compound, space group, system, theory, result
Hf2Ga5, P4/mbm, -, r2SCAN, volume 18.3 Å³/atom
CaInBr6, Fm-3m, -, PBEsol, volume 41.2 Å³/atom
Cd2GeSiAs4, I-4, "Tm on Cd's site, site 2c at 0 0.5 0.25, in the growth that favours it most", r2SCAN+rVV10 with HSE06 band edges, formation energy with Fermi level in mid gap 1.86 eV
2H-tungsten diselenide, -, substitutional O on the Se site adjacent to substitutional P on the Se site, HSE06, binding energy (positive if they attract) (Fermi level at the valence band's top) 0.02 eV; binding energy (positive if they attract) (Fermi level at mid-gap) 0.05 eV; binding energy (positive if they attract) (Fermi level at the conduction band's bottom) 0.05 eV; binding energy (positive if they attract) (between neutral defects) 0.02 eV
hexagonal C(0001) on tetragonal TlInTe2(100), -, -, r2SCAN+rVV10, shortest distance across 3.68 Å; interface dipole -0.380 eV
Zr2As, I4/mmm, -, r2SCAN, width of hyperbolic range 0.00 eV; mean interband ε2 from 800 to 2500 nm 37
NbRhSn half-Heusler, -, mobile electrons, HSE06 + SOC, highest power factor over relaxation time (300 K) 8.1 ×10¹⁰ W/(m K² s); highest power factor over relaxation time (600 K) 22 ×10¹⁰ W/(m K² s); highest power factor over relaxation time (900 K) 52 ×10¹⁰ W/(m K² s)
Ba11InSb9, Iba2, -, r2SCAN+rVV10, calculated band gap 0.98 eV